DFT results

At the DFT (r2SCAN) level, LaYZn2Ge2 (P63/mmc, No. 194) shows a resistivity at 300 K (a) of 30 μΩ cm and a resistivity at 300 K (c) of 68 μΩ cm. According to DFT-PBEsol, Fe6GaGe (P4/mmm, No. 123) has a resistivity at 300 K (a) of 17 μΩ cm and a resistivity at 300 K (c) of 19 μΩ cm. At the DFT-PBEsol level, Hf5Te4 (I4/m, No. 87) shows a resistivity at 300 K (a) of 72 μΩ cm and a resistivity at 300 K (c) of 49 μΩ cm. According to PBEsol+SOC, Hf2NbC3 (P-3m1) has a resistivity at 300 K (a) of 24 μΩ cm and a resistivity at 300 K (c) of 21 μΩ cm.